Computed values

| compound | symmetry | system | functional | result |
|---|---|---|---|---|
| As5 B2 Ga2 In1 | R3m | P = 1.5 GPa | HISS+SOC | calculated smallest direct gap 0.470 eV |
| NiRh2 | Immm | on the lattice of IrRh2 | LDA+SOC | density of states within about 0.2 eV of the Fermi level 2.075 states/eV per atom; largest spin moment on one atom 0.019 μB |